## SnSr2I6 [#12]
r2SCAN+D3(BJ) results
hole effective mass (harmonic mean over directions): 1.063 m0

## MnHgSeTe [#115]
hybrid DFT (HSE06) results
remark: not the ground state
net magnetic moment μ: 1.25 μB per atom

## KAgZn2Cl6 [C2/c]
r2SCAN+rVV10 shifted to the HSE06 gap results
long-wavelength limit of the optical refractive index n_∞: 1.71
electronic contribution to the dielectric constant: 2.92
refractive index at 589 nm: 1.74
birefringence in the long-wavelength limit: 0.023
Δn at 589 nm: 0.024
Abbe value: 40

## OsRb2Cl4F2 [#139]
r2SCAN+rVV10 results
n(F 2p) per atom summed over filled states: 5.5
centre of gravity of the occupied F 2p states with respect to the top of the valence band: -5.32 eV